Simulation summary

At the r²SCAN level, Cd2GaAlAs2S2 (space group #4) shows an E_form of -0.7 eV/atom.
At the r²SCAN level, MgHf2C (space group #166) shows an E_form of -0.6 eV/atom.